Within r²SCAN with HSE06 band edges, a magnesium vacancy in antiperovskite Mg₃BiN is found to have a charge-state transition level (−1/0) referenced to the VBM of 0.01 eV, a charge-state transition level (−1/0) under the CBM of 1.25 eV, a charge-state transition level (−2/−1) referenced to the VBM of 0.03 eV and a charge-state transition level (−2/−1) under the CBM of 1.23 eV. Measurements on unstrained S (Fddd) find a band gap of 2.5 eV. S (space group P3₂21) (+4.5% biaxial strain in the (11-20) plane) was studied in r²SCAN+D3(BJ), where its calculated band gap equals 1.70 eV.